When tetragonal RbCuMnTe2 [I-4m2] is calculated with r²SCAN+rVV10, the isochoric molar heat capacity at 50 K is 67.5 J/(mol K), the isochoric molar heat capacity at 100 K is 101.5 J/(mol K), the isochoric molar heat capacity at 200 K is 117.5 J/(mol K), the isochoric molar heat capacity at 298 K is 121.5 J/(mol K), the isochoric molar heat capacity at 600 K is 124.0 J/(mol K) and the isochoric molar heat capacity at 1000 K is 124.5 J/(mol K).

We ran r²SCAN+U+rVV10 on trigonal Mn2PdO6 [P-31m] and found that its isochoric molar heat capacity at 50 K is 13.5 J/(mol K), its isochoric molar heat capacity at 100 K is 40.5 J/(mol K), its isochoric molar heat capacity at 200 K is 108.9 J/(mol K), its isochoric molar heat capacity at 298 K is 154.8 J/(mol K), its isochoric molar heat capacity at 600 K is 203.4 J/(mol K) and its isochoric molar heat capacity at 1000 K is 216.0 J/(mol K).

We ran DFT-r2SCAN on tetragonal Ag2RhIn [P4/mmm] and found that its convex hull distance ΔE_hull is 108 meV per atom, its cohesive energy per atom is 3.54 eV/atom, its density of states at the Fermi level is 0.22 per eV per atom, its band-structure Sommerfeld coefficient γ_band is 2.12 mJ/(mol K²) and its D_calc is 10.65 g/cm^3.

When rhombohedral niobium gallium carbide (Nb2GaC) [R3m] is calculated with DFT-r2SCAN, the convex hull distance ΔE_hull is 0.0 meV per atom, the cohesive energy per atom is 6.43 eV/atom, the density of states at the Fermi level is 0.41 per eV per atom, the band-structure Sommerfeld coefficient γ_band is 3.88 mJ/(mol K²) and the D_calc is 7.71 g/cm^3. Measurements on Nb2GaC (P63/mmc) find a density of 7.73 g/cm³.

We ran DFT-r2SCAN on orthorhombic La3Zn2Si3 [Cmcm] and found that its convex hull distance ΔE_hull is 75 meV per atom, its cohesive energy per atom is 4.26 eV/atom, its density of states at the Fermi level is 0.69 per eV per atom, its band-structure Sommerfeld coefficient γ_band is 12.96 mJ/(mol K²) and its D_calc is 5.61 g/cm^3.

When tetragonal Ca2IrPd3Sb4 [P-4m2] is calculated with DFT-r2SCAN, the convex hull distance ΔE_hull is 109 meV per atom, the cohesive energy per atom is 4.04 eV/atom, the density of states at the Fermi level is 0.57 per eV per atom, the band-structure Sommerfeld coefficient γ_band is 13.5 mJ/(mol K²), the D_calc is 8.02 g/cm^3 and the ΔHf (incl. SOC) is -0.660 eV/atom.

We ran DFT-r2SCAN on orthorhombic TaMo [Cmmm] and found that its frequency of the lowest Γ-point optical mode (negative values denote imaginary frequencies) is 176.4 cm⁻¹, its mean linear thermal expansivity at 300 K is 5.563 ×10⁻⁶ K⁻¹, its Grüneisen coefficient at a temperature of 300 K is 1.648, its molar heat capacity at constant pressure and 300 K is 48.50 J/(mol K) and its absolute entropy at 298.15 K is 65.22 J/(mol K).

We ran r²SCAN+rVV10 on monoclinic Sc3AsTe3 [P2_1/m] and found that its isochoric molar heat capacity at 50 K is 60.2 J/(mol K), its isochoric molar heat capacity at 100 K is 120.4 J/(mol K), its isochoric molar heat capacity at 200 K is 157.5 J/(mol K), its isochoric molar heat capacity at 298 K is 166.6 J/(mol K), its isochoric molar heat capacity at 600 K is 172.2 J/(mol K) and its isochoric molar heat capacity at 1000 K is 173.6 J/(mol K).

We ran DFT-r2SCAN on orthorhombic LiCa2Si3 [Pnnm] and found that its convex hull distance ΔE_hull is 0.0 meV per atom, its cohesive energy per atom is 3.81 eV/atom, its density of states at the Fermi level is 0.17 per eV per atom, its band-structure Sommerfeld coefficient γ_band is 2.46 mJ/(mol K²) and its D_calc is 2.21 g/cm^3.

We ran DFT-r2SCAN on tetragonal Au2PdSn [P4/mmm] and found that its convex hull distance ΔE_hull is 101 meV per atom, its cohesive energy per atom is 3.70 eV/atom, its density of states at the Fermi level is 0.42 per eV per atom, its band-structure Sommerfeld coefficient γ_band is 4.00 mJ/(mol K²), its D_calc is 14.41 g/cm^3 and its ΔHf (incl. SOC) is -0.149 eV/atom.

We ran r²SCAN, harmonic on Ti2AlC MAX phase (element: Al) and found that its upper edge divided by lower edge of the lowest-frequency gap in the r2SCAN phonon spectrum (set to 1 without a gap) is 1.02, its ZPVE (r²SCAN) is 65.6 meV per atom, its vib. entropy (298 K, r2SCAN) is 71.6 J/(mol K), its r2SCAN Al-projected mean phonon frequency ⟨ω⟩ is 225 cm⁻¹, its mean force constant of Al (r2SCAN) is 87 N/m and its one-dimensional root-mean-square displacement of aluminum at 0 K from r2SCAN is 0.0551 Å.

We ran DFT-r2SCAN on triclinic W4Al11 [P-1] and found that its convex hull distance ΔE_hull is 64 meV per atom, its cohesive energy per atom is 4.89 eV/atom, its density of states at the Fermi level is 0.31 per eV per atom, its band-structure Sommerfeld coefficient γ_band is 10.9 mJ/(mol K²), its D_calc is 7.26 g/cm^3 and its ΔHf (incl. SOC) is -0.124 eV/atom.